Task: estimate the r²SCAN result for ordered Rb₀.₄K₀.₆F [C2/m].
Answer: energy above hull 41 meV/atom, cohesive energy 3.71 eV/atom and density 3.09 g/cm³

Q: What does HSE06 give for SrMgZnGa₂ [I4̄m2]?
A: The computed band gap is 0.0 eV.

Q: What does r2SCAN+rVV10 and r2SCAN give for ordered W₀.₅Mo₀.₅S₂ [Amm2]?
A: The hole Frohlich coupling is 0.009, the hole polaron binding is 0.38 meV, the hole polaron mass is 0.76 m_e and the mean longitudinal polar phonon is 42 meV.

Q: What does r²SCAN give for MgTi2Pt3 [P4/mmm]?
A: The mean Bader charge (Mg) is 1.60 e, the mean Bader charge (Ti) is 1.45 e and the mean Bader charge (Pt) is -1.50 e.

Q: What does r2SCAN+rVV10 with HSE06 band edges give for Te substituting for P (Te_P) in InP (remark: further charges may be stable)?
A: The transition level above valence band (+1/0) is 1.41 eV and the transition level below conduction band (+1/0) is 0.01 eV.
In experiments on InP (F-43m), the defect level below the conduction band is 8 meV, or 0.008 eV (for Te, donor).

Task: estimate the r²SCAN result for Fe₉AsTe₇ [P4mm].
Answer: shear modulus 17 GPa and Young's modulus 41 GPa

Task: estimate the r2SCAN+rVV10 shifted to the HSE06 gap result for NaPdPSe₄ [I4/mcm].
Answer: computed onset above band gap 0.77 eV, onset of direct absorption at 10 per μm 2.69 eV, direct absorption at 589 nm 0.00 per μm and efficiency of an ideal solar cell 0.5 μm thick by direct absorption 9.1 %

Q: What does r2SCAN+rVV10 give for La₄P₂Te [R3̄m]?
A: The resistivity times mean free path along worst axis is 67.0 ×10⁻¹⁶ Ω m² and the spin polarisation of current is -35 %.